Computed values

| Crystal | Symmetry | Functional | Result |
|---|---|---|---|
| NbNi₃Se₅ | P3m1 | r2SCAN+rVV10 | calculated density 6.96 g/cm³; formation energy with respect to competing phases 79 meV atom⁻¹; cohesion energy 4.40 eV/atom; D(E_F) 0.39 per eV per atom |
| NaInCl₃ | R3 | r2SCAN+rVV10 | calculated density 3.05 g/cm³; formation energy with respect to competing phases 32 meV atom⁻¹; cohesion energy 3.15 eV/atom |
| Ti2TaSi3 | Pmmm | PBEsol | calculated density 6.910 g/cm³; mean nearest-neighbour distance 2.710 Å; lattice parameter a 2.773 Å; unit-cell parameter b 3.768 Å; unit-cell edge length c 8.302 Å; average Si-site bond length (12 nearest neighbors) 2.735 Å |
| Ba₃SrIr₂O₉ | P3̄m1 | r2SCAN | calculated density 7.209 g/cm³; mean nearest-neighbour distance 2.155 Å; lattice parameter a 5.806 Å; unit-cell edge length c 8.113 Å; average bond length from Ba to its 6 closest atoms 2.733 Å; average bond length from Sr to its 6 closest atoms 2.844 Å |